Computed values

At the HSE06 hybrid DFT level, Ti<sub>2</sub>Mn<sub>2</sub>BaO<sub>7</sub> (Imm2) shows a maximum magnitude of the atomic-sphere moment μ(Mn) of 4.10 μ_B. At the r2SCAN+U level, Y<sub>3</sub>VO<sub>8</sub>H<sub>3</sub> (P2<sub>1</sub>/m) (at 300 K) shows a 100 × F<sub>cubic</sub>/F<sub>harmonic</sub> at classical thermal displacements of 17. According to r2SCAN+rVV10 shifted to the HSE06 gap, Sr2Sb2S5 (Ima2) has a long-wavelength refractive index of 2.83, an electronic dielectric constant of 8.02, an optical constant n at 589 nm of 3.42, a static electronic birefringence of 0.145, a birefringence at a wavelength of 589 nm of 0.479 and an E<sub>onset</sub> (direct absorption, α = 1/μm) of 1.34 eV. According to r2SCAN meta-GGA, the (11-1) surface of GdAsO3 (P21/c) (remark: perhaps lowered by a distortion) has an E<sub>surf</sub> of 0.8 J/m^2. According to r2SCAN meta-GGA, Ga<sub>2</sub>PdSc<sub>5</sub> (I4/mcm) has a gallium 4p occupation number per atom of 2.8 and a barycentre of the filled part of the Ga 4p band referenced to the Fermi energy of -2.04 eV. At the r2SCAN+rVV10 level, MgBa<sub>2</sub>Sb<sub>2</sub> (Ibam) shows a u<sub>rms</sub>(Ba) along a at 298 K of 0.131 Å, an rms displacement of Ba along the b axis at 298 K of 0.122 Å, an rms displacement of Ba along c at 298 K of 0.119 Å, a u<sub>rms</sub>(Mg) along a at 298 K of 0.115 Å, an rms displacement of Mg along the b axis at 298 K of 0.123 Å and an rms displacement of Mg along c at 298 K of 0.113 Å. At the r2SCAN+U level, Mn<sub>15</sub>O<sub>28</sub> (P-1) shows a N<sub>v</sub> at 300 K of 4e+20 cm^-3, an energy separation to the next valence band of the same spin of 0.03 eV and an energy separation between the spin-up and spin-down valence-band maxima of 1.56 eV. At the HSE06 hybrid DFT level, Sr2Sc3InO8 (Cm) (+2.25% biaxial strain in the (100) plane, other dimensions held) shows a lowest optical-branch frequency at the BZ center (negative for an imaginary mode) of 67.30 cm⁻¹. According to r2SCAN meta-GGA, NbTi<sub>2</sub>P<sub>2</sub> (P4/mbm) has an imaginary part of the dielectric constant due to interband transitions at 3 eV of 15 and an imaginary part of the dielectric constant due to interband transitions at 5 eV of 11. At the SevenNet-0 (machine-learned potential) level, magnesium silicofluoride (Fm-3m) shows a volume of 13 Å³ per atom. According to DFT (PBEsol), Al<sub>4</sub>CuCo<sub>5</sub> (P4/mmm) has a volume of 11 Å³ per atom. At the r2SCAN meta-GGA level, Ag<sub>2</sub>YLaTe<sub>4</sub> (P2<sub>1</sub>) shows a harmonic mean of the directional hole effective masses of 0.482 m0, a Γ-point frequency of the computational cell's topmost phonon branch of 179.5 cm⁻¹ and an YAgTe<sub>2</sub>–LaAgTe<sub>2</sub> mixing energy (P212121 endmembers as reference) of 3.908 meV atom⁻¹. According to a fit to the RPA's screening (on r2SCAN's bands), Er<sub>2</sub>Si<sub>4</sub>CN<sub>6</sub> (P2<sub>1</sub>/c) has an inverse range of the dielectric screening of 1.40 Å⁻¹. At the PET-OMat-S (machine-learned potential) level, a neutral arsenic vacancy (VAs) in Ti<sub>4</sub>As<sub>3</sub> (I-43d) (28-atom cell, As-rich) shows a formation energy E<sub>f</sub> of 2.9 eV. According to r2SCAN+rVV10, YbPrSe<sub>3</sub> (Cmcm) has a bulk elastic modulus of 65 GPa. At the a calculation of effective masses (r2SCAN on HSE06's structure, without spin-orbit coupling) level, hafnium carbodiimide (Pbcn) shows an electron effective mass for density of states calculations of 1.02 m0, a density of states effective mass of holes m<sub>dh</sub> of 1.64 m0, an average hole effective mass of 1.22 m0, a smallest splitting between the lowest and next conduction bands near the conduction band minimum of 0.17 eV, a lightest principal electron mass of 0.56 m0 and a m*<sub>e</sub> along the heaviest axis of 2.29 m0. At the DD-RSH-CAM level, S vacancy in BiInS3 (P21/m) (site 2e at 0.75 0.25 0.48) (remark: further charges may be stable) shows a (2+/0) CTL above the VBM of 1.17 eV and a (2+/0) CTL below the CBM of 0.91 eV. At the r2SCAN meta-GGA level, LaPdAu4 (P-6m2) shows a formation energy from the elements of -0.6 eV per atom. At the HSE06 hybrid DFT level, Bi<sub>2</sub>SnPd<sub>7</sub>P<sub>2</sub> (I4/mmm) shows a theoretical electronic band gap E<sub>g</sub> with SOC included of 0.00 eV. At the r2SCAN+rVV10 shifted to the HSE06 gap level, CaAg<sub>2</sub>Na<sub>2</sub>Br<sub>6</sub> (C2/m) shows an E<sub>onset</sub> (direct absorption, α = 1/μm) of 4.62 eV, a theoretical onset–gap separation (E<sub>onset</sub> − E<sub>gap</sub>) of 0.64 eV, an E<sub>onset</sub> (direct absorption, α = 10/μm) of 5.40 eV, an optical absorption coefficient for vertical transitions at a wavelength of 589 nm of 0.00 per μm and an ideal solar cell efficiency η (thickness L = 0.5 μm, direct absorption) of 0.0 %. According to r2SCAN meta-GGA, Ag<sub>2</sub>Nb<sub>4</sub>O<sub>19</sub>Se<sub>4</sub> (P-1) has a formation energy from the elements of -1.8 eV per atom. At the r2SCAN+D3(BJ) level, VClBr3 (Pmn21) (at 2 GPa) shows a unit-cell parameter a of 7.434 Å, a cell parameter along the b axis of 6.227 Å, a unit-cell edge length c of 6.051 Å, a theoretical density of 3.867 g cm⁻³, a mean distance to the closest neighbouring atom of 2.215 Å and a minimum distance from V to its nearest neighbors of 2.133 Å. According to r2SCAN meta-GGA, Mo<sub>2</sub>WTa (Immm) has a PDOS(E<sub>F</sub>) of tantalum 5d orbitals per eV per atom of Ta of 0.27, a PDOS(E<sub>F</sub>) of tungsten 5d orbitals per eV per atom of W of 0.25 and a PDOS(E<sub>F</sub>) of molybdenum 4d orbitals per eV per atom of Mo of 0.34. At the r2SCAN meta-GGA level, NiPd8Al2 (Immm) shows a bulk resistivity times mean free path along the axis where the product is largest of 20.4 ×10⁻¹⁶ Ω m².